Simulation summary

We ran r²SCAN+rVV10 on Sr2SnBiP (P21/m) and found that its energy separation ΔE to the next valence band is 0.37 eV.
We ran r²SCAN+rVV10 on tetragonal AgCsBr₂ (P4/nmm) and found that its energy separation ΔE to the next valence band is 0.00 eV.
When Rb2NdYSe4 (P2/m) is calculated with r²SCAN+rVV10, the energy separation ΔE to the next valence band is 0.00 eV.
When orthorhombic CsLi₂N₃H₆ (Cmcm) is calculated with r²SCAN+rVV10, the energy separation ΔE to the next valence band is 0.28 eV.
When orthorhombic Cs₃AtO₄ (Imm2) is calculated with r²SCAN+rVV10, the energy separation ΔE to the next valence band is 0.59 eV.
When Na2ScGaBr6 (R3) is calculated with r²SCAN+rVV10, the energy separation ΔE to the next valence band is 1.05 eV.
When triclinic LiCl₂ (P1̄) is calculated with r²SCAN+rVV10, the energy separation ΔE to the next valence band is 0.04 eV.
We ran r2SCAN on rhombohedral BiAgLi₂F₆ (R3) and found that its energy separation ΔE to the next valence band is 0.02 eV.
We ran r²SCAN+rVV10 on C6H14N8O10S (C2/c) and found that its energy separation ΔE to the next valence band is 0.00 eV.
When orthorhombic LaSe₂ (Pma2) is calculated with r²SCAN+rVV10, the energy separation ΔE to the next valence band is 0.00 eV.
We ran r²SCAN+rVV10 on Ba2BiAlSe5 (Cmc21) and found that its energy separation ΔE to the next valence band is 0.02 eV.
We ran r2SCAN on cubic InZnF₃ (Pm3̄m) and found that its energy separation ΔE to the next valence band is 1.95 eV.
We ran r²SCAN+rVV10 on Rb2SnSbH (P21/m) and found that its energy separation ΔE to the next valence band is 0.90 eV.
When monoclinic SnCuNaS₃ (P2₁/m) is calculated with r2SCAN, the energy separation ΔE to the next valence band is 0.44 eV.
We ran r²SCAN+rVV10 on trigonal NaRbCsAs (P3̄m1) and found that its energy separation ΔE to the next valence band is 0.00 eV.
When orthorhombic TiNa₂Cs₂Te₄ (C222) is calculated with r²SCAN+rVV10, the energy separation ΔE to the next valence band is 0.59 eV.